Computed values

According to r²SCAN, Nb2B3 (Cmcm) has a r2SCAN resistivity of a square wire of width 8 nm at room temperature, including any spin-orbit correction of 18.4 μΩ cm, a Drude momentum relaxation time of electrons at room temperature in r2SCAN, with any spin-orbit coupling correction included of 12.9 fs, a r2SCAN Ziman electron-phonon resistivity at 77 K, SOC-corrected where applicable of 0.82 μΩ cm, a plasma frequency ω$_{p}$ (r²SCAN, with any spin-orbit correction) of 5.67 eV, a phonon-limited (1/ρ)(dρ/dT) at room temperature of 0.458 % per K and a maximum-to-minimum directional resistivity ratio from r2SCAN with any spin-orbit coupling correction of 1.85.